Cd2AgInS4 [Cm] | HSE06 | cell volume V (16 atoms): 403.4 Å³
Ta2O5 [Pmm2] | optB88-vdW | cell volume V (Z = 2): 177.0 Å³
Rb2KInBr4 [P2/m] | WC | volume of the unit cell (8 atoms): 302.8 Å³
AuPdIn [F-43m] | PBEsol | unit cell volume: 245.0 Å³ | number of formula units Z: 4 | volume per atom: 20.42 Å³
Ga2Al4N5As [Cm] | r2SCAN | cell volume V (Z = 2): 294.0 Å³
ordered Mg0.5Zn0.5O [P3m1] | PBE | unit cell volume: 147.4 Å³ | number of atoms in the cell: 12
Ge3S5Te [P3m1] | r²SCAN+D3(BJ) | volume of the unit cell (9 atoms): 187.5 Å³ | volume per atom: 20.84 Å³
SnC [P6_3mc] | MACE-MPA-0 (machine-learned potential) | cell volume V: 129.5 Å³ | number of atoms in the cell: 8 | volume per atom: 16.19 Å³
TaNb2WP4 [Pmm2] | r²SCAN+SOC | cell volume (Z = 1): 123.8 Å³ | volume per atom: 15.47 Å³
FeCoPt4Ni2 [I4/mmm] | MACE-MPA-0 (machine-learned potential) | volume of the conventional unit cell: 218.4 Å³ | number of atoms in the cell: 16
Ga4Si3P3N13 [P-43n] | r2SCAN | unit cell volume (Z = 2): 516.1 Å³
ScTiNi4Al2 [P4/mmm] | PBEsol | cell volume V: 103.0 Å³ | number of atoms in the cell: 8
Pb3Hg2SSe4 [R3m] | PET-OMAD-S (machine-learned potential) | unit cell volume (hexagonal axes, 30 atoms): 997.7 Å³
Zr7TaN8 [P6_3/mmc] | r2SCAN | volume of the unit cell (Z = 2): 379.5 Å³ | volume per atom: 11.86 Å³
Sr2AlSbO5 [Pc] | r2SCAN | unit cell volume: 287.6 Å³ | number of formula units Z: 2 | volume per atom: 15.98 Å³
NaTiS4 [C2/c] | r2SCAN | cell volume V (Z = 8): 1169 Å³
Sc5Pd4Pt5ZnSn4 [I-4] | r2SCAN | unit cell volume (Z = 2): 677.5 Å³
In3O4Cl [P4/mmm] | PBEsol | cell volume (8 atoms): 123.0 Å³
zinc-blende InN | SevenNet-0 (machine-learned potential) | unit cell volume (Z = 4): 129.5 Å³ | volume per atom: 16.18 Å³
La3BiFe4O12 [R3] | r²SCAN+U | cell volume V (hexagonal axes, 60 atoms): 732.0 Å³
TiSn3S8 [P2/m] | rVV10 | volume of the unit cell: 272.7 Å³ | number of atoms in the cell: 12
Si4GeC3 [P-43m] | PW91 | volume of the unit cell (Z = 1): 105.0 Å³ | volume per atom: 13.13 Å³
CsHg4Bi3 [P4/mmm] | PET-OMat-S (machine-learned potential) | unit cell volume (8 atoms): 278.6 Å³ | volume per atom: 34.82 Å³
Sr5Hf2N6 [C2/m] | r2SCAN | cell volume V (26 atoms): 502.6 Å³
Hf2NbNiSi4 [Pm] | r2SCAN | volume of the conventional unit cell (8 atoms): 125.8 Å³
MnPt2AsF3 [P-1] | r²SCAN+rVV10 | unit cell volume: 874.7 Å³ | number of formula units Z: 8
KLuS2 [P6_3/mmc] | CHGNet 0.3.0 (machine-learned potential) | unit cell volume (Z = 2): 201.8 Å³
InSbS3 [R3m] | r²SCAN+rVV10 | cell volume V (hexagonal axes, Z = 3): 349.9 Å³
beta-SnS [Cmcm] | HSE06 | volume of the conventional unit cell: 196.4 Å³ | number of formula units Z: 4 | volume per atom: 24.55 Å³
Ag4Sn [I4/m] | r2SCAN | unit cell volume: 184.7 Å³ | number of formula units Z: 2
B2PAs [Pmc2_1] | r²SCAN-L | volume of the unit cell (8 atoms): 101.5 Å³
Rb2GeTe5 [I4/mcm] | r2SCAN | unit cell volume: 1190 Å³ | number of formula units Z: 4